EuKPS₄ (space group P2₁/m) by r2SCAN+rVV10 → m(Eu) 6.83 Bohr magnetons
YAlO₃(001) with a Zn(0001) overlayer by r2SCAN+rVV10 with HSE06 band edges → φBn 3.43 eV
NaPd2Pb (space group Fm-3m), (331) surface by r2SCAN+rVV10 → vacuum work function 3.34 eV
CaY2O4 (space group Fd-3m) by r²SCAN → valence band edge slope dE_v/dT at 300 K with fixed lattice parameters 0.36 meV/K, zero-point renormalization of the valence band maximum at fixed lattice parameters 276 meV, VB edge energy shift ΔEv at 300 K excluding lattice expansion 331 meV
intermetallic Ca₆CuZn₅ (space group Cmmm) by r²SCAN → formation energy per atom -0.18 eV atom⁻¹
Bi₂HoO₄I (space group P4/mmm), at 300 K by r²SCAN → a-axis phonon thermal conductivity κph 7.7 W/mK, κph ∥ b 7.7 W/mK, κph ∥ c 1.3 W/mK
Pu₂H₃Se (space group P6₃/mmc) by r²SCAN → calculated total gap width in the non-metallic spin channel 3.45 eV
La₃CaO₄Se₃ (space group Amm2), (013) surface plane, outermost layer 2 O, subsurface CaSe₂ by r²SCAN → vacuum work function 4.42 eV
orthorhombic YF₃ (space group Pnma) by r²SCAN → EST (hole) 1.56 eV, STH level depth 4.19 eV
Ba₂LuBiO₆ (barium lutetium bismuth oxide) (space group R-3) by r²SCAN → electronic part of the relative permittivity (εel) 4.60, ε0 − ε∞ 19.2, optical index n 2.14, linear birefringence 0.012, optical reflectivity at photon energies below Eg 0.132, electronic part of the polarisability (αel) 20.2 Å³ per formula unit
intermetallic TaMnNiPt (space group Pmmm) by r²SCAN → Mn NQCC (absolute value) 16.0 MHz, highest Mn NQR frequency 4.30 MHz, principal component of the electric field gradient at the nickel site 1.45 ×10²¹ V/m², Ni NQCC (absolute value) 5.69 MHz, highest Ni NQR frequency 2.85 MHz
MnBiSbO₆ (space group P4₂nm) by r2SCAN+U → calculated bandgap energy 0.00 eV